Computed values

sodium uranium fluoride NaUF6 [Fm-3m, #225], (1 1 0)-oriented surface
functional: r2SCAN+rVV10
surface energy per unit area: 0.23 J/m²

C14H12O8S [P-1, #2]
functional: r2SCAN+rVV10
nearest-neighbour bond length d(C–H): 1.08 Å
nearest-neighbour bond length d(C–O): 1.21 Å
nearest-neighbour spacing d(C–C): 1.39 Å
nearest-neighbour bond length d(O–S): 1.45 Å

Cu2PdLa4Si3HCl [R3m, #160]
functional: r²SCAN
formation energy per atom: -1.01 eV atom⁻¹

nickel silicide Ni25Si9 [P-3, #147]
functional: r²SCAN
mean Bader charge on nickel atoms: -0.20 e
mean Bader charge on silicon atoms: 0.55 e

manganese aluminum iridium oxide MnAlIrO6 [P-31c, #163]
functional: r2SCAN+U
DOS at EF: 0.26 per eV per atom

P63/mmc Hf(0001) on I41/amd BaCu2O2(100)
functional: r2SCAN+rVV10
remark: this method failed a lab check: work of separation
work of separation W_sep: 2.78 J/m²

Ir-Ag-Zn compound IrAg2Zn5 [I4/mmm, #139]
functional: r²SCAN
mean Bader charge on iridium atoms: -1.09 e
mean Bader charge on silver atoms: -0.23 e
mean Bader charge on zinc atoms: 0.31 e

NbKO2F2 [P2_1/m, #11]
functional: r²SCAN
electron effective mass: 1.30 m_e